Q: What does r²SCAN+D3(BJ)-ATM+SOC give for A15 Mo₃Si [Pm3̄n]?
A: The volume of the conventional unit cell (8 atoms) is 115.7 Å³ and the volume per atom is 14.46 Å³.

Task: estimate the r²SCAN+rVV10 result for B₂O₃ [R3̄c].
Answer: volume of the conventional unit cell (hexagonal axes, 30 atoms) 288.0 Å³ and volume per atom 9.600 Å³

Task: estimate the r²SCAN result for Cu₄Mg₃LiSb₄ [P4̄3m].
Answer: volume of the conventional unit cell (12 atoms) 231.6 Å³

Task: estimate the GGA-PBEsol result for FeCoSi [Pnma].
Answer: volume of the conventional unit cell (Z = 4) 125.5 Å³

Task: estimate the BLYP result for body-centered cubic Sr (remark: doubtful: the pseudopotential, basis or grid may have caused an error).
Answer: volume of the conventional unit cell (2 atoms) 105.2 Å³ and volume per atom 52.59 Å³

Task: estimate the LDA result for Mg₂NaKAs₂ [P4mm].
Answer: volume of the conventional unit cell (6 atoms) 141.6 Å³

Q: What does r²SCAN give for PdBaS₂ [Cmcm]?
A: The volume of the conventional unit cell (16 atoms) is 413.8 Å³ and the volume per atom is 25.86 Å³.

Task: estimate the r²SCAN result for La₄SrON₄ [I4/mmm].
Answer: volume of the conventional unit cell 368.2 Å³, number of formula units Z 2 and volume per atom 18.41 Å³

Q: What does r²SCAN+rVV10 give for Li3InTe3 [Cmc21]?
A: The volume of the conventional unit cell is 796.6 Å³ and the number of formula units Z is 4.

Task: estimate the r²SCAN+rVV10 result for Cr₂IBrCl₂ [Pm].
Answer: volume of the conventional unit cell (6 atoms) 160.1 Å³

Task: estimate the r²SCAN result for Pd₅Ba₂As₃ [Ibam].
Answer: volume of the conventional unit cell 848.4 Å³, number of formula units Z 4 and volume per atom 21.21 Å³

Task: estimate the r²SCAN result for Cu₆TiSc₅ [Immm].
Answer: volume of the conventional unit cell (24 atoms) 395.5 Å³ and volume per atom 16.48 Å³

Task: estimate the GGA-PBE result for Cd₈Co₄Ca₃ [I4/mmm].
Answer: volume of the conventional unit cell (60 atoms) 1213 Å³ and volume per atom 20.21 Å³

Q: What does GGA-PBE give for InY₃N₄ [C2/c]?
A: The volume of the conventional unit cell is 459.5 Å³ and the number of formula units Z is 4.

Task: estimate the vdW-DF2 result for CsZnP [P-6m2].
Answer: volume of the conventional unit cell (Z = 1) 91.86 Å³ and volume per atom 30.62 Å³

Q: What does r²SCAN give for SnGe [P-6m2]?
A: The volume of the conventional unit cell is 115.1 Å³ and the number of formula units Z is 2.

Q: What does r²SCAN give for Al₇ZnBa₂ [P4̄m2]?
A: The volume of the conventional unit cell is 233.7 Å³, the number of formula units Z is 1 and the volume per atom is 23.37 Å³.

Task: estimate the r²SCAN result for Si₅Ge₁₁ [Pm].
Answer: volume of the conventional unit cell 349.5 Å³, number of formula units Z 1 and volume per atom 21.84 Å³

Task: estimate the r²SCAN result for PbBeMgSiAs₄ [C2].
Answer: volume of the conventional unit cell (Z = 6) 1128 Å³

Task: estimate the GGA-PBEsol result for Pt₅SiAs [P4/mmm].
Answer: volume of the conventional unit cell (Z = 1) 108.0 Å³

Q: What does GGA-PBEsol give for GaIn₃Sb₄ [P4̄3m]?
A: The volume of the conventional unit cell (8 atoms) is 264.4 Å³.

Task: estimate the GGA-PBEsol result for Nb5Si3 [I4/mcm].
Answer: volume of the conventional unit cell 506.2 Å³ and number of formula units Z 4

Q: What does LDA give for rock-salt TiC [Fm3̄m]?
A: The volume of the conventional unit cell (Z = 4) is 77.45 Å³ and the volume per atom is 9.681 Å³.

Q: What does LDA give for Ir₂WHfO₈ [Pmmm]?
A: The volume of the conventional unit cell is 131.4 Å³ and the number of formula units Z is 1.